Task: estimate the r2SCAN+rVV10 result for ZnNaP7 (P1, No. 1).
Answer: conventional cell volume (Z = 1) 179.5 Å³

Q: What does optB88-vdW give for Pb3La (Pm-3m, No. 221)?
A: The unit cell volume is 127.8 Å³ and the number of atoms in the cell is 4.

Task: estimate the r²SCAN result for AlNi7Ca2P3 (I-4m2, No. 119).
Answer: cell volume (26 atoms) 355.9 Å³ and volume per atom 13.69 Å³

Q: What does r²SCAN give for yuanjiangite (SnAu)?
A: The unit cell volume (4 atoms) is 92.16 Å³ and the volume per atom is 23.04 Å³.

Q: What does r²SCAN give for Ga2CoMg8 (C2/m, No. 12)?
A: The volume of the unit cell (Z = 2) is 432.7 Å³.

Task: estimate the GGA-PBE result for SnCu2GeO6 (R3, No. 146).
Answer: unit cell volume (hexagonal axes) 329.5 Å³ and number of atoms in the cell 30

Q: What does MACE-MPA-0 (machine-learned potential) give for wolframite-type TaScO4 (P2/c, No. 13)?
A: The cell volume V (12 atoms) is 143.7 Å³.

Task: estimate the optB88-vdW result for MoNbTaP3 (Amm2, No. 38).
Answer: unit cell volume 188.5 Å³, number of formula units Z 2 and volume per atom 15.71 Å³

Q: What does GGA-PBEsol give for Hf2CaBaO6 (Imm2, No. 44)?
A: The unit cell volume (20 atoms) is 270.6 Å³.

Q: What does r²SCAN give for orthorhombic perovskite NbKO3?
A: The unit cell volume is 130.2 Å³, the number of formula units Z is 2 and the volume per atom is 13.02 Å³.

Task: estimate the GGA-PBEsol result for Cd5Zn2Hf4 (P2/m, No. 10).
Answer: cell volume V 212.1 Å³ and number of formula units Z 1

Q: What does r²SCAN give for Be3Cs11Ge4F13 (R3, No. 146)?
A: The unit cell volume (hexagonal axes, 93 atoms) is 2440 Å³.

Q: What does rVV10 give for RhSbSe4 (C2/m)?
A: The volume of the unit cell is 293.6 Å³ and the number of formula units Z is 2.

Task: estimate the GGA-PBE result for TaAs (I41md, No. 109).
Answer: unit-cell volume 142.5 Å³, number of formula units Z 4 and volume per atom 17.81 Å³

Task: estimate the r²SCAN result for GaBi2O5 (C2/c, No. 15).
Answer: unit-cell volume (Z = 8) 991.4 Å³

Task: estimate the r²SCAN result for Au3PdSc (Cm, No. 8).
Answer: cell volume V 172.3 Å³ and number of formula units Z 2

Task: estimate the vdW-DF-cx result for Ge2SnCl7F (Cm, No. 8).
Answer: volume of the unit cell 537.8 Å³, number of formula units Z 2 and volume per atom 24.45 Å³

Task: estimate the r²SCAN result for hexagonal ZrO.
Answer: volume of the unit cell 77.22 Å³ and number of formula units Z 3

Q: What does r2SCAN+rVV10 give for Li6MgPd12 (R-3)?
A: The cell volume V (hexagonal axes, Z = 3) is 806.6 Å³.

Task: estimate the SG4 result for SnMg2Se4 (I-42m, No. 121).
Answer: volume of the unit cell 392.8 Å³ and number of formula units Z 2

Q: What does GGA-PBEsol give for PbCdCs2O4 (P-1, No. 2)?
A: The unit cell volume (24 atoms) is 422.3 Å³.

Q: What does GGA-PBEsol give for Al4Cu2RuIr (P3m1, No. 156)?
A: The conventional cell volume (8 atoms) is 114.7 Å³.

Task: estimate the GGA-PBEsol result for In3AsP2 (Cmc21, No. 36).
Answer: cell volume V 630.8 Å³, number of formula units Z 4 and volume per atom 26.28 Å³

Q: What does HSEsol give for Tl2Te3 (Cc, No. 9)?
A: The unit cell volume is 684.0 Å³, the number of atoms in the cell is 20 and the volume per atom is 34.20 Å³.